Calculations on LaPtNi2Pd2 (space group Cmmm) with r²SCAN+rVV10 yield a unit cell volume of 198.3 Å³, a number of atoms in the cell of 12 and a volume per atom of 16.53 Å³.

Calculations on Ca4IBr7 (space group Cm) with AM05 yield a volume of the unit cell of 820.0 Å³ and a number of formula units Z of 2.

With r2SCAN, we obtain for V2CGe MAX phase a unit cell volume (Z = 2) of 93.87 Å³ and a volume per atom of 11.73 Å³.

With r2SCAN, we obtain for HoTiGe (space group P4/nmm) a unit-cell volume (Z = 2) of 124.2 Å³.

With PBEsol, we obtain for FeGa (space group Pm-3m) a unit cell volume of 23.23 Å³ and a number of atoms in the cell of 2.

Calculations on GdNiGa2 (space group Cmcm) with r2SCAN yield a unit-cell volume (16 atoms) of 279.5 Å³.

Calculations on Y2SSeH2 (space group P-3m1) with PET-OMAD-S (machine-learned potential) yield a unit cell volume (Z = 1) of 92.05 Å³ and a volume per atom of 15.34 Å³.

Calculations on SnSiGe2 (space group P-4m2) with PBE yield a unit cell volume of 103.4 Å³ and a number of formula units Z of 1.

With r²SCAN+U, we obtain for MnSiO3 (space group C2/c) a unit cell volume (40 atoms) of 464.4 Å³.

Calculations on Zr2OsPtSb2 (space group P-4m2) with r2SCAN yield a cell volume of 128.6 Å³ and a number of atoms in the cell of 6.

Calculations on SnC (space group P3m1) with PBEsol yield a unit cell volume (28 atoms) of 446.1 Å³.

Calculations on A15 Nb3Ga (space group Pm-3n) with PBEsol yield a conventional cell volume of 134.3 Å³ and a number of atoms in the cell of 8.

With vdW-DF-cx, we obtain for Hf3Si2 (space group P4/mbm) a unit cell volume of 176.8 Å³ and a number of formula units Z of 2.

With PBEsol, we obtain for LaNiReO6 (space group P21/m) a volume of the unit cell of 224.3 Å³ and a number of formula units Z of 2.

With PET-OMAD-S (machine-learned potential), we obtain for ZrSiO4 (space group Cmmm) a unit-cell volume (Z = 2) of 123.2 Å³.

Calculations on TiTaNbMo5 (space group Immm) with r2SCAN yield a unit-cell volume (Z = 2) of 258.8 Å³.

With PBEsol, we obtain for Na2HfF6 (space group Immm) a volume of the unit cell of 224.9 Å³ and a number of formula units Z of 2.

Calculations on Cs2PbF6 (space group P-3m1) with LDA yield a volume of the conventional unit cell (Z = 1) of 160.8 Å³.

Calculations on TaW7 (space group I4/mmm) with r2SCAN yield a volume of the conventional unit cell of 257.7 Å³ and a number of formula units Z of 2.

With r2SCAN, we obtain for Fe2RuGaC (space group P4/mmm) a unit cell volume (Z = 1) of 58.85 Å³.

With LDA, we obtain for YInGaAlP4 (space group Pm) a unit cell volume of 186.2 Å³ and a number of atoms in the cell of 8.

Calculations on Fr2AgBiBr2Cl4 (space group I4/mmm) with r²SCAN+D4 yield a cell volume V (Z = 2) of 663.3 Å³ and a volume per atom of 33.16 Å³.

Calculations on B7N2P3As2 (space group Imm2) with PBEsol yield a volume of the conventional unit cell (28 atoms) of 290.5 Å³.

With MACE-MPA-0 (machine-learned potential), we obtain for AlInO3 (space group P63/mmc) a volume of the unit cell of 112.3 Å³, a number of atoms in the cell of 10 and a volume per atom of 11.23 Å³.

Calculations on Pb7SnSe8 (space group P4/mmm) with PET-OMat-S (machine-learned potential) yield a cell volume V of 476.4 Å³ and a number of formula units Z of 1.

With r2SCAN, we obtain for LaTiAg6 (space group P3m1) a unit cell volume (Z = 8) of 1272 Å³ and a volume per atom of 19.88 Å³.

Calculations on Sc4CBiPb (space group Cmcm) with PBEsol (remark: doubtful: it relaxed to a cell whose proportions differ from the given one's by over 8%) yield a volume of the conventional unit cell (28 atoms) of 591.3 Å³.

With r2SCAN, we obtain for Sc2GaTe (space group P63/mmc) a unit cell volume of 185.8 Å³, a number of atoms in the cell of 8 and a volume per atom of 23.22 Å³.

Calculations on anticotunnite Li2S with r2SCAN yield a unit cell volume (Z = 4) of 172.7 Å³ and a volume per atom of 14.39 Å³.

With r2SCAN, we obtain for Co2Zn2CdSn (space group Amm2) a volume of the unit cell of 201.0 Å³, a number of atoms in the cell of 12 and a volume per atom of 16.75 Å³.

Calculations on LiMg3PtAg3 (space group R-3m) with r²SCAN+rVV10 yield a unit cell volume (hexagonal axes) of 395.5 Å³, a number of atoms in the cell of 24 and a volume per atom of 16.48 Å³.

Calculations on HfSi4C5 (space group P3m1) with GFN1-xTB (tight binding) yield a unit cell volume (10 atoms) of 122.7 Å³.